K2LiOCl in P4/mmm | r²SCAN | ΔE_hull 73 meV atom⁻¹ | cohesion energy 3.25 eV per atom | mass density 2.15 g/cm³
Ti3Rh2Ir in P4/mmm | r²SCAN | free-carrier plasma frequency 4.00 eV | rms Fermi velocity ⟨v_F²⟩^(1/2) 3.64 ×10⁵ m/s | resistivity–mean free path product (ρλ) 12.7 ×10⁻¹⁶ Ω m² | minimum plasma frequency 3.15 eV | highest plasma frequency ω_p in any direction 4.36 eV | ρ_0λ along the best axis 10.7 ×10⁻¹⁶ Ω m²
ScNiRu2B in P4/mmm | r²SCAN | L* (CIELAB colour) 77 | color coordinate a* 0.00 | CIE 1976 b* coordinate 0.00 | C* value in CIELAB color space 0.00
In2Al4N3As3 in Cm | r²SCAN (remark: doubtful: the result may have an error that comes from the set-up or the analysis) | mean distance between the In site and its first-shell neighbors 2.372 Å
AgAuF6 in P312, calculated at 300 K | r²SCAN | phonon frequency at which cumulative κ_lat reaches 50% of the total 37 cm-1 | phonon frequency at which cumulative κ_lat reaches 90% of the total 140 cm-1
Ba4LaTi5O15 in C2/m | HSE | calculated bandgap 0.00 eV
GaAlP2 in R3m, Cr on Ga's site, in the growth that favours it most | r2SCAN with HSE06 band edges | formation energy (charge +1, Fermi level at VBM) 1.03 eV | formation energy (charge 0, Fermi level at VBM) 1.63 eV | formation energy (charge -1, Fermi level at VBM) 3.04 eV | formation energy (charge -2, Fermi level at VBM) 5.21 eV
Na2CS3 in C2/c | r²SCAN | electron effective mass m_e* along the b direction 0.75 m0 | electron mass in a direction 14° away from the perpendicular to the b–c plane 0.82 m0 | electron effective mass at 14° from the c axis 2.2 m0
TlPuV2O8 in C2/m | r²SCAN | ΔE_hull 43 meV atom⁻¹ | cohesion energy 5.59 eV per atom | mass density 5.21 g/cm³ | E_form (SOC) -2.478 eV per atom
Ba2Sr2SnGeS8 in Pm | ωB97X | calculated minimum direct energy gap 8.229 eV
Zr9VO20 in P1 | r2SCAN+U | avg. spin mag. moment per V (own + induced) 1 μB
Ba3SrCa2S6 in C2/m | r2SCAN+rVV10 | enthalpy of formation -2.42 eV per atom
Sc2Ni3Ga in P63/mmc | r²SCAN | interband ε_2 at 3 eV 11 | interband ε_2 at 5 eV 6.4
KAs4O6Cl in P6/mmm, holes | r2SCAN + spin-orbit coupling | Seebeck coefficient at 900 K and a carrier concentration of 1e+18 cm⁻³ 793 μV K⁻¹ | Seebeck coefficient at 900 K and a carrier concentration of 1e+19 cm⁻³ 595 μV K⁻¹ | Seebeck coefficient at 900 K and a carrier concentration of 1e+20 cm⁻³ 396 μV K⁻¹ | Seebeck coefficient at 900 K and a carrier concentration of 1e+21 cm⁻³ 198 μV K⁻¹
Pb0.109Mg0.891S in Fm-3m, configurationally random alloy | r2SCAN+rVV10 | avg. NN spacing (Pb–S) 2.82 Å | avg. NN spacing (Mg–S) 2.63 Å
interface between IrSn and Ge(110) | r²SCAN | specific interface energy γ_i 0.51 J m⁻²
AgCN in P6mm | r2SCAN+D3(BJ) | volume 16.7 A^3/atom
Ba3Al2Sn3 in Cmcm | r²SCAN | 450 nm reflectance 53 % | 550 nm reflectance 48 % | 633 nm reflectance 48 % | 650 nm reflectance 47 %
BaCu2O2 in I41/amd | PBEsol, with HSE06's band energies | percentage of n-type resistivity due to acoustic-phonon scattering, rounded to the nearest 5% 0.00 % | electron transport lifetime τ_tr 13 fs | μ_e (best axis, full e–ph matrix elements) 68 cm² V⁻¹ s⁻¹ | thermopower magnitude at an electron density of 10¹⁸ cm⁻³ from the same model 360 μV K⁻¹ | electron density-of-states effective mass (HSE06) 0.42 m0 | acoustic-phonon share of the inverse hole mobility 1/μ_h (nearest 5%) 5 %
BiMgO(PO4) in P21/c | r²SCAN | average Bi Bader charge 2.00 e | average Mg Bader charge 1.78 e | average P Bader charge 3.88 e | average O Bader charge -1.53 e
NbMoRu2Co4 in Cmmm | r²SCAN | calculated bandgap 0.00 eV
BiMgO3 in Pnma, CB electrons | r2SCAN + spin-orbit coupling (remark: The undoped crystal's own electrons and holes change the coefficient by 10 μV/K or more up to 10²¹ per cm³ at 300 K, up to 10²¹ at 600 K and up to 10²¹ at 900 K, and the second set's often at heavier doping and lower temperature too. Those values, of which some even have their sign reversed, hang on the overlap, and on giving electrons and holes the same relaxation time. r2SCAN can close a real gap. HSE06 gives these bands no gap) | Seebeck coefficient at 900 K and a carrier concentration of 1e+18 cm⁻³ 1 μV K⁻¹ | Seebeck coefficient at 900 K and a carrier concentration of 1e+19 cm⁻³ 1 μV K⁻¹ | Seebeck coefficient at 900 K and a carrier concentration of 1e+20 cm⁻³ 1 μV K⁻¹ | Seebeck coefficient at 900 K and a carrier concentration of 1e+21 cm⁻³ -6 μV K⁻¹
CoPd5 in Cmmm, (100) facet, 3.8 Å thin film | HSE03 (remark: doubtful: it includes the strain energy of another functional's geometry) | surface energy γ 1.52 J m⁻²
BaTi5O11 in P21/c, point defect Ba(i) | r2SCAN with HSE06 band edges | (+2/+1) level relative to the valence band maximum 3.77 eV | (+2/+1) level's depth below the conduction band minimum 0.52 eV
Li2Tl3MoF9 in P-3m1 | r2SCAN+U | ΔE_hull 30 meV atom⁻¹ | mass density 6.66 g/cm³ | E_form (SOC) -2.510 eV per atom
Sc3TiN4 in Cmmm | r²SCAN | elastic stiffness constant C11 477 GPa | elastic stiffness constant C12 116 GPa | elastic stiffness constant C13 107 GPa | elastic stiffness constant C22 478 GPa | elastic stiffness constant C23 115 GPa | elastic stiffness constant C33 473 GPa
CuPt2Se4 in Fd-3m | r²SCAN | Cu 3d partial density of states at the Fermi level per eV per Cu atom 0.13 | Pt 5d partial density of states at the Fermi level per eV per Pt atom 0.74 | Se 4p partial density of states at the Fermi level per eV per Se atom 0.47
MnGa2Se3S in P1 | r²SCAN | elastic stiffness constant C44 32.8 GPa | elastic stiffness constant C55 32.9 GPa | elastic stiffness constant C66 27.6 GPa | elastic stiffness constant C14 1.1 GPa | elastic stiffness constant C15 -3.2 GPa | elastic stiffness constant C16 3.5 GPa
Sn4SiCGe4 in P1, at 3 gigapascals | r²SCAN | length of lattice vector a 5.713 Å | b-axis length 6.899 Å | unit-cell parameter c 6.975 Å | mass density 5.814 g/cm³ | average nearest-neighbor distance ⟨d_NN⟩ 2.278 Å | min. C–1NN distance 1.881 Å
La4Pd3Ga in Pmm2 | r²SCAN | volume-normalised absorption cross-section of a small spherical particle in water over 400–700 nm 21 μm²/μm³ | volume-normalised absorption cross-section of a small spherical particle in water over 700–1350 nm 6.3 μm²/μm³
Cu2AlBS4 in I-4, holes | HSE06 + spin-orbit coupling | (PF/τ)_max (300 K) 23 ×10¹⁰ W/(m K² s) | (PF/τ)_max (600 K) 50 ×10¹⁰ W/(m K² s) | (PF/τ)_max (900 K) 61 ×10¹⁰ W/(m K² s)
AlSbO4 in P-421m, gap: G0W0, wavelength: 589, thickness: 500 | r2SCAN with independent particles and G0W0's gap, where absorption reaches 1 per μm (remark: 2.16 eV above the gap) | photon energy at which the absorption coefficient reaches 1 μm⁻¹ 4.53 eV